Simulation summary

Compound; Space group; Functional; Result
AgMn3(CO3)4; No. 155; r2SCAN+U; "magnetic moment at the Ag site -0.03 Bohr magnetons; magnetic moment at the Mn site 4.05 Bohr magnetons"
VCd3Ga3; R-3m; PET-MAD-S 1.6 (machine-learned potential); "Hill-averaged shear modulus G_H 37.07 GPa; isotropic Young's modulus in the Voigt–Reuss–Hill (VRH) scheme 96.29 GPa; elastic stiffness constant C11 155.8 GPa; elastic stiffness constant C12 59.82 GPa; elastic stiffness constant C13 46.32 GPa; elastic stiffness constant C33 113.1 GPa"
Y8Se3S4; No. 12; r2SCAN; resistivity–mean free path product along the worst axis 36.9 ×10⁻¹⁶ Ω m²
AgPd2Se4; No. 227; r2SCAN; "L* value 76; CIELAB red-green coordinate a* 4; b* coordinate in CIELAB colour space -2; chroma C* 5"